First-principles data

| Formula | Symmetry | Functional | Result |
|---|---|---|---|
| HfAlB4 | Pmmm, No. 47 | LDA | volume of the conventional unit cell (Z = 1) 53.53 Å³ |
| NbAl3 | I4/mmm | MACE-MPA-0 (machine-learned potential) | unit cell volume 250.8 Å³; number of formula units Z 4 |
| Zr2CN | R-3m, No. 166 | PBE | conventional cell volume (hexagonal axes, 12 atoms) 151.4 Å³ |
| CuAu-ordered Ga0.5Al0.5N | - | PBE | unit cell volume 44.80 Å³; number of atoms in the cell 4 |